Within DFT (r2SCAN), Sr4Nb5O15 (C2/m) is found to have a net moment of 0.0 μB per atom.
Hydrogen in an interstitial position in monoclinic BaO₈TeV₂ (P2₁/c) was studied in r²SCAN with HSE06 band edges, where its zero phonon line (hole capture at charge 0) equals 1.94 eV, its relaxation energy (hole capture at charge 0) equals 0.82 eV, its mean phonon energy (hole capture at charge 0) equals 86 meV, its emission peak if radiative (hole capture at charge 0) equals 1.12 eV and its emission width at 300 K (hole capture at charge 0) equals 0.65 eV.
Within HSE06+SOC, tetragonal Ag₂CdGeS₄ (I4̄2m) is found to have a undoped Seebeck coefficient (900 K) of -660 μV/K.
cubic Cu₃Ga₇ (Im3̄m) was studied in DFT (r2SCAN), where its interband ε2 (3 eV) equals 12 and its interband ε2 (5 eV) equals 4.9.
FeNi (C2/m) was studied in DFT (r2SCAN), where its field gradient Vzz (Fe) equals 1.87 ×10²¹ V/m², its field gradient's asymmetry (Fe) equals 0.39, its field gradient Vzz (Ni) equals -1.08 ×10²¹ V/m², its field gradient's asymmetry (Ni) equals 0.22, its quadrupole coupling size (Ni) equals 4.21 MHz and its highest NQR line (Ni) equals 2.12 MHz.
Within DFT (r2SCAN), orthorhombic CdK₂Pb (Cmcm) (T = 300 K) is found to have a lattice thermal conductivity within one 100 nm grain (a) of 0.44 W/(m K), a lattice thermal conductivity within one 100 nm grain (b) of 0.42 W/(m K) and a lattice thermal conductivity within one 100 nm grain (c) of 0.58 W/(m K).
Within r²SCAN+rVV10, Pm-3m SrTiO3(110) on Pm-3m TlBr(110) is found to have a work of separation of 0.86 J/m², a shortest distance across of 2.76 Å and an interface dipole of 0.22 eV.
orthorhombic La₂NiS₅Ti (Cmc2₁) was studied in DFT (r2SCAN), where its electrons per atom (filled shells, La 5d) equals 1.8, its electrons per atom (filled shells, La 4f) equals 0.2, its band centre from the Fermi level (filled shells, La 4f) equals -2.64 eV, its electrons per atom (filled shells, Ni 3d) equals 8.8, its band centre from the Fermi level (filled shells, Ni 3d) equals -1.70 eV and its electrons per atom (filled shells, Ti 3d) equals 2.7.
Within DFT (r2SCAN), Cu2FeGeS4 (I-42m) is found to have a mean electron mass of 3.80 electron masses.
Within DFT (r2SCAN), LuAlO3 (Pnma) is found to have a strongest infrared line of 449 cm-1, a strongest infrared line's intensity of 557 km/mol, a total infrared intensity of 4020 km/mol and a highest polar longitudinal frequency of 758 cm-1.
hexagonal MnSb₂Zr₆ (P6̄2m) was studied in DFT (r2SCAN), where its sizes of spin moments (with spin-orbit coupling, Mn) equals 2.95 μB.
Within DFT (r2SCAN), Sc2IrIn8 (P4/mmm) is found to have a resistivity times mean free path along worst axis of 24.9 ×10⁻¹⁶ Ω m².